DFT results

We ran r²SCAN on Al3Ga2SnSr5 [No. 187] and found that its ρλ product along the least favorable axis is 45.9 ×10⁻¹⁶ Ω m².
When Ir9NbZr2 [No. 123] is calculated with r²SCAN, the 4d-projected electron count per Zr site in the occupied bands is 3.1, the mean energy of the filled zirconium 4d states measured from the Fermi level is -3.28 eV, the 4d-projected electron count per Nb site in the occupied bands is 4.1, the mean energy of the filled niobium 4d states measured from the Fermi level is -3.54 eV, the 5d-projected electron count per Ir site in the occupied bands is 7.9 and the mean energy of the filled iridium 5d states measured from the Fermi level is -3.17 eV.
We ran r2SCAN+SOC on Cu4In3AlSe8 [P1] (remark: The undoped crystal's own electrons and holes change the coefficient by 10 μV/K or more up to 10¹⁹ per cm³ at 600 K and up to 10²⁰ at 900 K, and the second set's often at heavier doping and lower temperature too. Those values, of which some even have their sign reversed, hang on the gap, and on giving electrons and holes the same relaxation time. r2SCAN usually makes a gap too narrow. HSE06 gives these bands a gap of 1.01 eV) and found that its undoped electrical conductivity over relaxation time along the best-conducting direction at 300 K is 0.0046 ×10¹⁸ per Ω m s, its undoped electrical conductivity over relaxation time along the best-conducting direction at 600 K is 0.23 ×10¹⁸ per Ω m s, its undoped electrical conductivity over relaxation time along the best-conducting direction at 900 K is 1.0 ×10¹⁸ per Ω m s, its electrical conductivity divided by relaxation time (undoped, second-best conducting axis, 300 K) is 0.0046 ×10¹⁸ per Ω m s, its electrical conductivity divided by relaxation time (undoped, second-best conducting axis, 600 K) is 0.23 ×10¹⁸ per Ω m s and its electrical conductivity divided by relaxation time (undoped, second-best conducting axis, 900 K) is 1.0 ×10¹⁸ per Ω m s.
We ran r2SCAN with HSE06 band edges on CaSi on top of diamond(110) (remark: this method failed its lab check) and found that its n-type Schottky barrier is 4.42 eV and its p-type Schottky barrier is 0.87 eV.